* Zn(0001)/LuNbO4(010): r2SCAN+rVV10 shortest nearest-neighbor distance across the interface 2.34 Å, interfacial dipole shift 0.27 eV
* Y2RuAu in P4/mmm: r2SCAN meta-GGA Fermi-level DOS including spin-orbit effects 0.49 per eV per atom
* Ca2MgRh3, film, in (10-10) orientation,, around 10 Å in thickness, indices relative to the ordered structure's axes, outermost Ca exchanged for Sr: HSE06 hybrid DFT density of states N(E) averaged over approximately EF ± 0.2 eV 0.496 states/eV per atom
* CuAu9In2 in P4/mmm: r2SCAN meta-GGA abs(CQ) for In 6.34 MHz, highest NQR transition frequency for In 1.06 MHz